Computed values

When Ca2FeAgO6 (space group R-3) is calculated with MS-PBEl, the unit cell volume (hexagonal axes, 30 atoms) is 353.7 Å³. When LiYSiO4 (space group Fdd2) is calculated with DFT-r2SCAN, the unit cell volume is 680.4 Å³ and the number of formula units Z is 8.